{"compound": "BiSbSe2Te", "space_group": "R3m, No. 160", "method": "r2SCAN+rVV10", "cell volume V (hexagonal axes, Z = 3) [Å³]": 449.0}
{"compound": "zirconium tungsten molybdenum oxide (ZrWMoO8)", "space_group": "R3, No. 146", "method": "r2SCAN", "conventional cell volume (hexagonal axes, Z = 9) [Å³]": 1489}